| formula | symmetry | system | functional | remark | result |
|---|---|---|---|---|---|
| wurtzite gallium mononitride | - | O_N-Si_Ga pair | HSE06 | - | pairing energy for EF at the VBM (energy cost of separating the pair) -0.76 eV; pairing energy for EF at midgap (energy cost of separating the pair) -0.76 eV; pairing energy for EF at the CBM (energy cost of separating the pair) -0.68 eV; pairing energy for neutral pair from neutral constituents (energy cost of separating the pair) -0.68 eV |
| bixbyite In2O3 | Ia-3 | Ge on In's site next to Hf on In's site | HSE06 | - | pairing energy for Ge_In^+1 + Hf_In^+1 → (Ge_In–Hf_In)^+2 (energy cost of separating the pair) -0.30 eV |
| monoclinic zirconium oxide | P21/c | Si_Zr-Ti_Zr pair | HSE06 | some electrons of Si_Zr–Ti_Zr(-3) may be the host's own; some electrons of Si_Zr(-2) may be the host's own | pairing energy for Si_Zr^-2 + Ti_Zr^-1 → (Si_Zr–Ti_Zr)^-3 (energy cost of separating the pair) -0.06 eV |
| zinc-blende Si0.5Ge0.5 | F-43m | P_Si-V_Si pair, an ordered alloy | HSE06 | P_Si–v_Si(-1) can rearrange into a lower defect; P_Si–v_Si can rearrange into a lower defect; P_Si(+1) can rearrange into a lower defect | pairing energy for EF at midgap (energy cost of separating the pair) 0.47 eV |
| CuAu-I ordered In0.5Ga0.5As | - | Sn_In-V_As pair, an ordered alloy | r2SCAN | - | pairing energy for Sn_In^+1 + V_As^+1 → (Sn_In–V_As)^+2 (energy cost of separating the pair) -0.03 eV |
| α-SnO | P4/nmm | vacancy of Sn next to a vacancy of Sn | r2SCAN | v_Sn–v_Sn(-4) may not be converged | pairing energy for V_Sn^-2 + V_Sn^-2 → (V_Sn–V_Sn)^-4 (energy cost of separating the pair) -0.47 eV |
| alpha-quartz silicon(IV) oxide | P3221 | As_Si-B_Si pair | HSE06 | the host may rearrange around As_Si–B_Si(-2) | pairing energy for EF at the CBM (energy cost of separating the pair) -0.50 eV |
| hafnium dioxide | Pca21 | V_Hf-H_i pair | HSE06 | v_Hf can rearrange into a lower defect | pairing energy for V_Hf^-2 + H_i^+1 → (V_Hf–H_i)^-1 (energy cost of separating the pair) 1.89 eV |
| wurtzite zinc monoxide | P63mc | Mg_Zn-H_i pair | PBE0 | - | pairing energy for Mg_Zn^0 + H_i^+1 → (Mg_Zn–H_i)^+1 (energy cost of separating the pair) 0.00 eV |
| alpha-calcium difluoride | - | O_F-V_F pair | PBE0 | the host may rearrange around O_F–v_F(+2); the host may rearrange around O_F(+1) | pairing energy for O_F^+1 + V_F^+1 → (O_F–V_F)^+2 (energy cost of separating the pair) -0.36 eV |
| diamond cubic elemental silicon | - | C_i-H_i pair | r2SCAN | - | pairing energy for C_i^0 + H_i^+1 → (C_i–H_i)^+1 (energy cost of separating the pair) 2.24 eV; pairing energy for C_i^0 + H_i^0 → (C_i–H_i)^0 (energy cost of separating the pair) 2.55 eV; pairing energy for C_i^0 + H_i^-1 → (C_i–H_i)^-1 (energy cost of separating the pair) 2.23 eV |
| indium gallium zinc oxide | P2/m | Si_Ga-V_Ga pair, an ordered alloy | r2SCAN | the host may rearrange around Si_Ga–v_Ga(+1); Si_Ga–v_Ga can rearrange into a lower defect; the host may rearrange around v_Ga(0); v_Ga can rearrange into a lower defect | pairing energy for Si_Ga^+1 + V_Ga^0 → (Si_Ga–V_Ga)^+1 (energy cost of separating the pair) 0.72 eV |
| ordered Hf0.5Zr0.5O2 | Pc | Sc_Hf-Sc_Hf pair, an ordered alloy | r2SCAN | the host may rearrange around Sc_Hf–Sc_Hf(+1); the host may rearrange around Sc_Hf(+1) | pairing energy for Sc_Hf^0 + Sc_Hf^+1 → (Sc_Hf–Sc_Hf)^+1 (energy cost of separating the pair) 0.67 eV |
| beta-Si3N4 | P63/m | interstitial O next to interstitial O | HSE06 | O_i–O_i can rearrange into a lower defect; the host may rearrange around O_i(-2) | pairing energy for EF at midgap (energy cost of separating the pair) 0.92 eV |
| rhombohedral lanthanum aluminum oxide | - | N_O-V_O pair | HSE06 | N_O–v_O(+5) may not be converged | pairing energy for N_O^+3 + V_O^+2 → (N_O–V_O)^+5 (energy cost of separating the pair) -0.48 eV |
| C | Fd-3m | Si on C's site next to interstitial H | r2SCAN | Si_C–H_i(0) is lower with its parts further apart | pairing energy for Si_C^0 + H_i^0 → (Si_C–H_i)^0 (energy cost of separating the pair) -0.27 eV |
| monoclinic gallia | - | Al_Ga-Ti_Ga pair | PBE0 | - | pairing energy for Al_Ga^0 + Ti_Ga^+1 → (Al_Ga–Ti_Ga)^+1 (energy cost of separating the pair) 0.01 eV; pairing energy for Al_Ga^0 + Ti_Ga^0 → (Al_Ga–Ti_Ga)^0 (energy cost of separating the pair) 0.03 eV |
| zinc-blende gallium monoarsenide | F-43m | Sn_Ga-H_i pair | r2SCAN | - | pairing energy for Sn_Ga^+1 + H_i^+1 → (Sn_Ga–H_i)^+2 (energy cost of separating the pair) -0.35 eV; pairing energy for Sn_Ga^+1 + H_i^-1 → (Sn_Ga–H_i)^0 (energy cost of separating the pair) 0.58 eV |
| cubic scandium(III) oxide | Ia-3 | Si_Sc-V_Sc pair | r2SCAN | the host may rearrange around Si_Sc–v_Sc(+1) | pairing energy for Si_Sc^+1 + V_Sc^0 → (Si_Sc–V_Sc)^+1 (energy cost of separating the pair) 1.07 eV |
| rutile SnO2 | P42/mnm | Sb on Sn's site next to a vacancy of Sn | HSE06 | Sb_Sn–v_Sn can rearrange into a lower defect; v_Sn(-4) may not be converged; v_Sn can rearrange into a lower defect | pairing energy for EF at the CBM (energy cost of separating the pair) 1.98 eV |
| wurtzite aluminium nitride | - | Ti_Al-Zn_Al pair | HSE06 | - | pairing energy for EF at the VBM (energy cost of separating the pair) 0.05 eV; pairing energy for EF at midgap (energy cost of separating the pair) 0.68 eV; pairing energy for EF at the CBM (energy cost of separating the pair) -0.51 eV; pairing energy for neutral pair from neutral constituents (energy cost of separating the pair) 3.34 eV |
| 3C-carborundum | F-43m | B_C-V_C pair | r2SCAN | - | pairing energy for B_C^-1 + V_C^+2 → (B_C–V_C)^+1 (energy cost of separating the pair) 1.13 eV; pairing energy for B_C^-1 + V_C^+1 → (B_C–V_C)^0 (energy cost of separating the pair) 0.85 eV; pairing energy for B_C^-1 + V_C^0 → (B_C–V_C)^-1 (energy cost of separating the pair) 0.61 eV |
| MgO | Fm-3m | Al on Mg's site next to Ti on Mg's site | PBE0 | - | pairing energy for Al_Mg^+1 + Ti_Mg^+2 → (Al_Mg–Ti_Mg)^+3 (energy cost of separating the pair) -0.82 eV; pairing energy for Al_Mg^+1 + Ti_Mg^+1 → (Al_Mg–Ti_Mg)^+2 (energy cost of separating the pair) -0.39 eV; pairing energy for Al_Mg^+1 + Ti_Mg^0 → (Al_Mg–Ti_Mg)^+1 (energy cost of separating the pair) 0.01 eV |
| alpha-aluminium oxide | R-3c | C_Al-Si_Al pair | HSE06 | - | pairing energy for EF at the VBM (energy cost of separating the pair) -0.38 eV; pairing energy for EF at midgap (energy cost of separating the pair) 0.40 eV; pairing energy for neutral pair from neutral constituents (energy cost of separating the pair) 3.69 eV |